intermetallic AuSn2 (space group Fm-3m) was studied in DFT-PBEsol, where its formation energy from the elements equals -0.15 eV per atom. In the lab, AuSn2 (ε, Pbca) shows a formation enthalpy of -42.43 kJ/mol (273 K). Within DFT-r2SCAN, the (0001) facet of intermetallic Ti2W5 (space group R-3m) (Ti-terminated, with W beneath and, on the other side, W-terminated, with W beneath) is found to have an average surface energy of the two slab faces of 3.17 J/m2 and an average isotropic surface stress (positive = tensile) of 2.0 N/m. Within r2SCAN+rVV10, C11H11BF2O3S (space group P-1) is found to have a V/N of 9.7 Å³/atom. Within DFT-PBEsol, B2PAs (space group P-4m2) (at 8 GPa) is found to have a wavenumber of the lowest-lying optical phonon at the Brillouin zone centre (negative if imaginary) of 243.1 cm⁻¹, a directionally averaged lattice thermal conductivity κ_L at 300 K of 501.6 W/(m·K), a lattice thermal conductivity κ_⊥ (normal to c) at 300 K of 542.1 W/(m·K), a lattice contribution to the c-axis thermal conductivity at 300 K of 420.6 W/(m·K) and an isotropic average of the lattice thermal conductivity tensor at 300 K in the absence of isotopic disorder of 550.8 W/(m·K).